VFeBa₂O₆ [Pmm2, No. 25] by PBEsol => unit cell volume 122.5 Å³, number of formula units Z 1
Hf₄Sc₁₂N₁₅ [Im3̄m, No. 229] by r2SCAN => unit cell volume 730.4 Å³, number of atoms in the cell 62
Mg₂Ca₂SiGe [Pmc2₁, No. 26] by HSE06 => volume of the unit cell (12 atoms) 276.8 Å³
Y₂Ge₃ [C2/m, No. 12] by PET-OMAD-S (machine-learned potential) => cell volume 210.6 Å³, number of atoms in the cell 10
Ca₄SSe₂Te [P4̄m2, No. 115] by PBEsol => volume of the unit cell 254.3 Å³, number of atoms in the cell 8
AgNi₂Te₄ [Fd3̄m, No. 227] by PBEsol => volume of the unit cell (56 atoms) 1311 Å³, volume per atom 23.42 Å³
MoTaC₂ [P2, No. 3] by PET-OMAD-S (machine-learned potential) => unit cell volume 42.85 Å³, number of formula units Z 1
Al₂GaPAs₂ [Cm, No. 8] by PBEsol => unit cell volume (12 atoms) 263.8 Å³
BeH2 [I-42d] by r²SCAN+rVV10 => unit cell volume 94.88 Å³, number of formula units Z 4
BaV8O16 [P-1] by r2SCAN => cell volume 285.8 Å³, number of formula units Z 1
wurtzite AlN [P63mc] by revTPSS => unit-cell volume 42.03 Å³, number of atoms in the cell 4
CsKAgInCl6 [P42/mmc] by PBEsol => unit cell volume 549.4 Å³, number of atoms in the cell 20
LiAlSe2 [R-3m] by PET-OMat-S (machine-learned potential) => volume of the unit cell (hexagonal axes, Z = 3) 228.8 Å³
InAlN2 [P21] by r2SCAN => unit cell volume 202.9 Å³, number of formula units Z 4
Ni₃Cs₂S₄ [Fmmm, No. 69] by PET-OMat-S (machine-learned potential) => cell volume V 901.8 Å³, number of formula units Z 4
SnGaKO₄ [P6₃, No. 173] by MACE-MPA-0+D3(BJ) (machine-learned potential) => unit cell volume (Z = 2) 257.1 Å³
ZrNbV4 [F-43m] by MACE-MPA-0 (machine-learned potential) => volume of the unit cell (24 atoms) 377.7 Å³
Ni₈CoRu₃ [Pmmm, No. 47] by PET-OMat-S (machine-learned potential) => volume of the unit cell 140.0 Å³, number of formula units Z 1
AuAg3 [I4/mmm] by PET-MAD-S 1.6 (machine-learned potential) => unit-cell volume 140.6 Å³, number of atoms in the cell 8
NbSe₂ [P6₃/mmc, No. 194] by GFN1-xTB (tight binding) => unit cell volume 105.1 Å³, number of formula units Z 2, volume per atom 17.51 Å³
SnSiO₄ [I4₁md, No. 109] by rigid-ion Morse (force field) => volume of the unit cell 245.0 Å³, number of atoms in the cell 24
MgCa₂Se₃ [Immm, No. 71] by r2SCAN => unit cell volume (Z = 2) 291.6 Å³, volume per atom 24.30 Å³
Mo₂PtNbSe₈ [Pmm2, No. 25] by HSE06+D3(BJ) => cell volume (Z = 1) 230.7 Å³
Gd₅Ge₃C [P6₃/mcm, No. 193] by r2SCAN => unit cell volume 418.9 Å³, number of atoms in the cell 18